Simulation summary

Within hybrid DFT (HSE06), Rb3Y3NbS8 (R-3m, #166) is found to have a sizes of the largest moments within atomic spheres (Nb) of 0.65 μB.
Within hybrid DFT (HSE06), CuInTiTe3 (Cmcm, #63) is found to have a sizes of the largest moments within atomic spheres (Ti) of 0.24 μB.
SnWO4 (Cmmm, #65) was studied in hybrid DFT (HSE06), where its sizes of the largest moments within atomic spheres (W) equals 0.41 μB.
Ta3Te2S4 (P3m1, #156) was studied in hybrid DFT (HSE06), where its sizes of the largest moments within atomic spheres (Ta) equals 0.36 μB and its sizes of the largest moments within atomic spheres (Te) equals 0.13 μB.